Simulation summary

At the HSE06 level, P incorporated on the Si sublattice adjacent to P incorporated on the Si sublattice (PSi–PSi) in beta-trisilicon tetranitride (remark: P_Si–P_Si(-6) may not be converged; some electrons of P_Si–P_Si(-6) may be the host's own; some electrons of P_Si(-3) may be the host's own) shows a binding energy (positive if they attract) (Fermi level at the conduction band's bottom) of -1.69 eV.
According to r²SCAN, Ga on Ge's site next to interstitial H in rutile GeO2 (P42/mnm) has a binding energy (positive if they attract) (Ga_Ge(-1) + H_i(+1) → Ga_Ge–H_i(0)) of 0.60 eV.
At the HSE06 level, Al incorporated on the Si sublattice adjacent to interstitial H (Al_Si–H_i) in α-quartz silicon dioxide (P3_221, trigonal) (remark: Al_Si–H_i(-2) is lower with its parts further apart) shows a binding energy (positive if they attract) (Fermi level at the conduction band's bottom) of -1.08 eV.
At the HSE06 level, P incorporated on the N sublattice adjacent to interstitial Be (P_N–Be_i) in wurtzite gallium(III) nitride (P6_3mc, hexagonal) (remark: the host may rearrange around P_N–Be_i(0)) shows a binding energy (positive if they attract) (Fermi level at the conduction band's bottom) of 0.32 eV and a binding energy (positive if they attract) (between neutral defects) of 0.32 eV.